Simulation summary

r²SCAN run on V4C2AsSe in P-6m2, no. 187 finished: room-temperature resistivity = 47.6 μΩ cm
GGA-PBEsol run on Co4N in Pm-3m, no. 221 finished: room-temperature resistivity = 45.0 μΩ cm